Simulation summary

r2SCAN+U gives orthorhombic thallium chromium oxide (Tl3CrO4) [Imm2] a density of 7.84 g/cm3, an energy above the convex hull of competing phases of 20 meV atom⁻¹ and a D(EF) of 0.10 per eV per atom.
r2SCAN+rVV10 gives cubic silver sulfide bromide [Pm-3m] a density of 6.39 g/cm3, an energy above the convex hull of competing phases of 74 meV atom⁻¹ and a cohesive energy of 2.98 eV atom⁻¹.
r2SCAN meta-GGA predicts that tetragonal Sr2ScHO3 [I4mm] has a density of 4.26 g/cm3, an energy above the convex hull of competing phases of 10 meV atom⁻¹ and a cohesive energy of 5.45 eV atom⁻¹.
r2SCAN meta-GGA predicts that tetragonal lithium zinc silicide (Li2ZnSi2) [I41/amd] has a density of 3.03 g/cm3, an energy above the convex hull of competing phases of 60 meV atom⁻¹, a cohesive energy of 2.99 eV atom⁻¹ and a D(EF) of 0.06 per eV per atom.
r2SCAN+rVV10 predicts that kagome metal potassium vanadium antimonide has a density of 5.73 g/cm3, an energy above the convex hull of competing phases of 25 meV atom⁻¹, a cohesive energy of 3.60 eV atom⁻¹ and a D(EF) of 0.32 per eV per atom.
r2SCAN meta-GGA predicts that Na4Sn3O8 [P4132] has a density of 4.91 g/cm3, an energy above the convex hull of competing phases of 30 meV atom⁻¹ and a cohesive energy of 4.34 eV atom⁻¹.
r2SCAN+rVV10 gives rhombohedral gadolinium tantalum carbide (Gd2Ta2C3) [R-3m] a density of 11.11 g/cm3, an energy above the convex hull of competing phases of 1 meV atom⁻¹, a cohesive energy of 7.47 eV atom⁻¹ and a D(EF) of 0.35 per eV per atom.
r2SCAN meta-GGA gives tetragonal strontium iron aluminum oxide (Sr4FeAlO8) [P4/mmm] a density of 5.18 g/cm3, a cohesive energy of 5.46 eV atom⁻¹ and a D(EF) of 0.348 per eV per atom.
r2SCAN meta-GGA gives chalcopyrite silver gallium telluride a density of 5.85 g/cm3, an energy above the convex hull of competing phases of -40 meV atom⁻¹ and a cohesive energy of 2.90 eV atom⁻¹. Experiment gives it a density of 6.05 g/cm³ (chalcopyrite, X-ray) and a cohesive energy of 2.81 eV per atom (mass spectrometry).
r2SCAN meta-GGA predicts that orthorhombic zirconium cobalt silicide (ZrCoSi) [Pnma] (spin-restricted) has a density of 6.74 g/cm3, a cohesive energy of 5.83 eV atom⁻¹ and a D(EF) of 0.64 per eV per atom.
r2SCAN+rVV10 predicts that orthorhombic lead titanium oxide (Pb5Ti2O9) [Imm2] has a density of 8.11 g/cm3, an energy above the convex hull of competing phases of 59 meV atom⁻¹ and a cohesive energy of 5.23 eV atom⁻¹.
r2SCAN+U gives tetragonal manganese chromate [I41md] a density of 5.05 g/cm3, an energy above the convex hull of competing phases of 13 meV atom⁻¹ and a D(EF) of 0.11 per eV per atom.
r2SCAN+rVV10 gives tetragonal bismuth oxyiodide a density of 7.94 g/cm3, an energy above the convex hull of competing phases of -45 meV atom⁻¹ and a cohesive energy of 3.38 eV atom⁻¹. Experimentally, it has a density of 7.922 g/cm³ (tetragonal, 298 K).
r2SCAN meta-GGA predicts that monoclinic magnesium zirconium tantalum nitride (Mg3ZrTaN5) [Cm] has a density of 6.41 g/cm3 and a cohesive energy of 5.69 eV atom⁻¹.
DFT (PBEsol) predicts that tetragonal intermetallic SrMg3Tl [P4/nmm] has a density of 4.48 g/cm3 and a D(EF) of 0.36 per eV per atom.
r2SCAN meta-GGA gives V3Al [Pm-3n] a density of 5.26 g/cm3, an energy above the convex hull of competing phases of 96 meV atom⁻¹, a cohesive energy of 4.58 eV atom⁻¹ and a D(EF) of 0.90 per eV per atom.
r2SCAN+rVV10 gives hexagonal ordered Cs0.5Li0.5VCl3 [P-6m2] a density of 2.74 g/cm3, an energy above the convex hull of competing phases of 97 meV atom⁻¹ and a cohesive energy of 3.92 eV atom⁻¹.
r2SCAN meta-GGA gives orthorhombic molybdenum iron boride (Mo2FeB) [Cmcm] a density of 8.65 g/cm3, an energy above the convex hull of competing phases of 246 meV atom⁻¹, a cohesive energy of 5.57 eV atom⁻¹ and a D(EF) of 0.62 per eV per atom.
r2SCAN meta-GGA predicts that cubic BPS3 [P213] has a density of 1.43 g/cm3 and a cohesive energy of 4.04 eV atom⁻¹.
r2SCAN meta-GGA gives tetragonal sodium lead manganese telluride (Na4Pb5Mn2Te9) [I4/mmm] a density of 6.23 g/cm3, an energy above the convex hull of competing phases of 37 meV atom⁻¹ and a cohesive energy of 2.96 eV atom⁻¹.
r2SCAN meta-GGA gives cubic iron germanide (Fe3Ge) [Fm-3m] a density of 8.38 g/cm3, an energy above the convex hull of competing phases of 65 meV atom⁻¹, a cohesive energy of 4.48 eV atom⁻¹ and a D(EF) of 0.71 per eV per atom.
r2SCAN+rVV10 predicts that trigonal calcium magnesium phosphide (Ca2MgP2) [P3m1] has a density of 2.30 g/cm3 and a cohesive energy of 3.86 eV atom⁻¹.
r2SCAN meta-GGA predicts that LiBa2Fe2N3 [C2/c] has a density of 5.27 g/cm3, an energy above the convex hull of competing phases of -66 meV atom⁻¹ and a cohesive energy of 4.32 eV atom⁻¹.
r2SCAN+U gives LaAc3Fe4O12 [R32] a density of 8.16 g/cm3 and an energy above the convex hull of competing phases of 3 meV atom⁻¹.